Na3V(SO4)3 (P-1)
functional: r2SCAN+U
onset of opposite-spin states below the top of the valence band: 1.48 eV
opposite-spin CBM relative to the overall CBM: 1.26 eV

Cr1 O8 V3 Zn2 (R-3, #148)
functional: r2SCAN+U
onset of opposite-spin states below the top of the valence band: 1.12 eV
opposite-spin CBM relative to the overall CBM: 0.76 eV

Mn3 O6 W1 (R3, #146)
functional: r2SCAN+U
onset of opposite-spin states below the top of the valence band: 0.10 eV
opposite-spin CBM relative to the overall CBM: 0.14 eV

Co1 Fe3 Mn2 O24 P6 (P1, #1)
functional: r2SCAN+U
onset of opposite-spin states below the top of the valence band: 0.01 eV
opposite-spin CBM relative to the overall CBM: 0.04 eV